Computed values

r2SCAN+rVV10 with HSE06 band edges gives a zinc-blende BN (110)/hexagonal CdSe (11-20) stack a VBM of BN relative to CdSe of -1.40 eV and a CBM of BN relative to CdSe of 2.94 eV.

r²SCAN predicts that Mg2Ni3Si Laves phase has a temperature coefficient of resistivity at 300 K of 0.39 % per K, a specific electrical resistance at 77 K of 1.4 μΩ cm, a 300 K resistivity of a 8 nm line along the most conductive of the three axes of 17 μΩ cm, a current-weighted electron mean free path at 300 K of 14 nm, a transport relaxation time τ_tr (Drude model, 300 K) of 26 fs and a Wiedemann–Franz electronic thermal conductivity at 300 K of 55 W/(m·K).

r2SCAN+rVV10 gives a PbBr2 (001)/GaAs (111)B stack an ideal work of separation (W_sep) of 0.258 J/m², a minimum interfacial distance of 2.39 Å and an interface dipole potential step ΔV of -0.0405 eV.

r2SCAN+DMFT at 600 K with a fixed double counting, paramagnetic gives orthorhombic molybdenum manganese arsenide MoMnAs2 (No. 31) a DMFT gap in the paramagnetic phase of 0.0 eV, a maximum instantaneous local moment along a single axis (DMFT) of 3.13 μ_B and a max. long-lived local moment m_z (DMFT, PM phase) of 2.76 μ_B.